DFT results

According to r²SCAN, Ni$_{7}$Pt in Fm$\bar{3}$m has a heat of formation of 0.0 eV/atom.

According to r²SCAN, Zr$_{4}$Se in P2/c has a heat of formation of -0.5 eV/atom.

According to r²SCAN+rVV10, C$_{20}$H$_{14}$O$_{2}$S$_{2}$ in C2/c has a heat of formation of -0.1 eV/atom.

According to WC, ZrRhAu in I4mm (remark: doubtful: it includes the strain energy of another functional's geometry) has a heat of formation of -0.7 eV/atom.

According to r²SCAN, Yb$_{3}$Ag$_{2}$Al$_{7}$ in R$\bar{3}$m has a heat of formation of -0.4 eV/atom.

At the DFT-LDA level, TaCo$_{2}$Al in P4/mmm shows a heat of formation of -0.5 eV/atom.

At the r²SCAN level, RuRh$_{2}$Al$_{3}$ in P4/mmm shows a heat of formation of -1.1 eV/atom.

According to r²SCAN, TiNb2C2 in Fddd has a heat of formation of -0.7 eV/atom.

According to r²SCAN, MgSc$_{2}$S$_{4}$ (magnesium scandium sulfide) in Cmmm has a heat of formation of -1.9 eV/atom.

According to r²SCAN, Ba$_{2}$TaTiO$_{6}$ in P4/mmm has a heat of formation of -3.3 eV/atom.

According to r²SCAN, Ti2TaPd in P4/mmm has a heat of formation of -0.3 eV/atom.

At the r²SCAN+rVV10 level, Ba$_{2}$La$_{4}$As$_{3}$O$_{2}$ in I4/mmm shows a heat of formation of -2.1 eV/atom.

According to DFT-LDA, BaSnS$_{3}$ in R$\bar{3}$c has a heat of formation of -1.2 eV/atom.

At the r²SCAN level, BaAg$_{2}$Al$_{3}$ in C2/m shows a heat of formation of -0.2 eV/atom.

At the N12 level, InGa$_{2}$As$_{3}$ in P6$_{3}$mc shows a heat of formation of -0.2 eV/atom.

At the r²SCAN+U level, ZnCo$_{3}$F$_{8}$ in C222 shows a heat of formation of -2.3 eV/atom.

According to BEEF-vdW, Sr2Mn4SnSi3 in Amm2 (remark: doubtful: it includes the strain energy of another functional's geometry) has a heat of formation of -0.2 eV/atom.

According to HSEsol, Sr$_{7}$PdGa$_{16}$Te$_{16}$Se$_{16}$ in P2 has a heat of formation of -1.0 eV/atom.

At the GGA-PBEsol level, WVSiN in Pmm2 shows a heat of formation of -0.4 eV/atom.

According to r²SCAN, Nb2CrMn in Fm-3m (remark: doubtful: the reference from which the result counts may be unsound) has a heat of formation of 0.1 eV/atom.

At the r²SCAN+rVV10 level, Sn$_{5}$Te$_{6}$ in R$\bar{3}$m shows a heat of formation of -0.3 eV/atom.

At the r²SCAN+rVV10 level, CsLuZnTeSe$_{2}$ in Cmcm shows a heat of formation of -1.5 eV/atom.

According to GGA-PBEsol, Ti$_{3}$Ag in Pm$\bar{3}$n has a heat of formation of 0.0 eV/atom.

According to GGA-PBEsol, CuCrTe$_{2}$ in R$\bar{3}$m has a heat of formation of 0.1 eV/atom.

At the WC level, BaPdCuSi in R3m (remark: doubtful: it includes the strain energy of another functional's geometry) shows a heat of formation of -0.5 eV/atom.

According to r²SCAN+U, SrCaCo(PO4)2 in P-1 has a heat of formation of -2.8 eV/atom.

At the r²SCAN+rVV10 level, ZrSnSe2 in R-3m shows a heat of formation of -1.0 eV/atom.

At the r²SCAN level, Laves phase CsBi$_{2}$ in Fd$\bar{3}$m shows a heat of formation of -0.4 eV/atom.

At the r²SCAN+rVV10 level, Rb3U3VS8 in R-3m shows a heat of formation of -1.7 eV/atom.

At the GGA-PBEsol level, V2MoC2 in Cmc21 shows a heat of formation of -0.4 eV/atom.

At the r²SCAN level, NaLaCu$_{2}$P$_{2}$ in P$\bar{3}$m1 shows a heat of formation of -0.8 eV/atom.

At the SCAN level, CaYPd$_{4}$Ga$_{2}$ in P$\bar{6}$m2 (remark: doubtful: it includes the strain energy of another functional's geometry) shows a heat of formation of -0.9 eV/atom.